When BaSrAlGa3O8 in P3 is calculated with r2SCAN+D4, the cell volume V is 198.5 Å³ and the number of formula units Z is 1. When MgGe₂I₆ in No. 12 is calculated with rVV10, the cell volume V is 650.0 Å³ and the number of formula units Z is 2. When SbBN₂ in No. 160 is calculated with r2SCAN, the cell volume V (hexagonal axes) is 127.8 Å³ and the number of atoms in the cell is 12. When GaAlP₂ in No. 31 is calculated with PET-OMat-S (machine-learned potential), the cell volume V is 167.1 Å³, the number of formula units Z is 2 and the volume per atom is 20.89 Å³. We ran PBEsol on LiFe₆Ge₄ in No. 166 and found that its cell volume V (hexagonal axes) is 403.6 Å³ and its number of atoms in the cell is 33. When orthorhombic calcium fluoride is calculated with LDA, the cell volume V (Z = 4) is 138.4 Å³. When Hg4ZnS4Se in R3m is calculated with SevenNet-0 (machine-learned potential), the cell volume V (hexagonal axes) is 791.7 Å³ and the number of formula units Z is 3. We ran r2SCAN on AgScS₂ in No. 156 and found that its cell volume V (Z = 1) is 83.60 Å³ and its volume per atom is 20.90 Å³. When In₂Ga₃P₄As in No. 160 is calculated with PBEsol, the cell volume V (hexagonal axes) is 680.3 Å³ and the number of formula units Z is 3. When Pb5SnS3Se3 in Cm is calculated with PBEsol, the cell volume V (24 atoms) is 637.5 Å³. We ran N12 on Al₄P₂AsSb in No. 38 and found that its cell volume V is 357.6 Å³ and its number of formula units Z is 2. We ran PBE on CrB-type YSi in Cmcm and found that its cell volume V is 173.4 Å³ and its number of atoms in the cell is 8. We ran SevenNet-l3i5 (machine-learned potential) on Zr₂VRe₃ in No. 194 and found that its cell volume V is 208.9 Å³ and its number of atoms in the cell is 12. When KMo(PO4)2 in C2/m is calculated with r2SCAN+U, the cell volume V is 345.1 Å³, the number of atoms in the cell is 24 and the volume per atom is 14.38 Å³. We ran r2SCAN+rVV10 on Co₂GaSb in No. 4 and found that its cell volume V is 110.5 Å³ and its number of atoms in the cell is 8. When Co₃Ag₃Sb₄ in No. 220 is calculated with r2SCAN+rVV10, the cell volume V is 763.6 Å³ and the number of formula units Z is 4. We ran r2SCAN on copper aluminum disulfide in No. 33 and found that its cell volume V is 294.2 Å³ and its number of formula units Z is 4. We ran MACE-MPA-0+D3(BJ) (machine-learned potential) on antimony sulfoiodide in No. 62 and found that its cell volume V (12 atoms) is 357.0 Å³ and its volume per atom is 29.75 Å³. When MnGaO₂(BO₃) in No. 14 is calculated with r2SCAN+U, the cell volume V is 283.2 Å³, the number of atoms in the cell is 32 and the volume per atom is 8.850 Å³. When Eu₅Cd₂Zn₃ in No. 123 is calculated with PBE+U, the cell volume V is 297.5 Å³, the number of formula units Z is 1 and the volume per atom is 29.75 Å³. We ran PBEsol on MgCdSe2 in R3m and found that its cell volume V (hexagonal axes) is 326.1 Å³, its number of formula units Z is 3 and its volume per atom is 27.17 Å³. We ran SCAN+rVV10 on NbCu₂Co in No. 123 and found that its cell volume V (4 atoms) is 50.39 Å³. When W3Mo2S5Se5 in Cm is calculated with rVV10, the cell volume V is 599.4 Å³ and the number of atoms in the cell is 30. We ran r2SCAN on Ca₈Te₃SeH₈ in No. 12 and found that its cell volume V (Z = 2) is 741.0 Å³ and its volume per atom is 18.53 Å³. We ran r2SCAN on Hg2SSe in P3m1 and found that its cell volume V is 446.5 Å³ and its number of atoms in the cell is 16. When Ba2PbTiO6 in P4mm is calculated with r2SCANh, the cell volume V is 142.7 Å³, the number of formula units Z is 1 and the volume per atom is 14.27 Å³. When Hf₄WCr in No. 123 is calculated with HSE06, the cell volume V is 122.2 Å³, the number of atoms in the cell is 6 and the volume per atom is 20.37 Å³. When La₂Y₃LuO₉ in No. 8 is calculated with SevenNet-0 (machine-learned potential), the cell volume V is 445.2 Å³ and the number of formula units Z is 2. When Au₂Sn₃ in No. 194 is calculated with r2SCAN+rVV10, the cell volume V (Z = 2) is 239.3 Å³. When LaZnSn in Ima2 is calculated with PBEsol, the cell volume V (12 atoms) is 300.6 Å³ and the volume per atom is 25.05 Å³. We ran r2SCAN+rVV10 on Bi₂NiS₄ in No. 12 and found that its cell volume V is 620.5 Å³ and its number of formula units Z is 4. When ZnCu₄S₄Te in No. 82 is calculated with MACE-MPA-0 (machine-learned potential), the cell volume V (Z = 2) is 395.3 Å³ and the volume per atom is 19.76 Å³.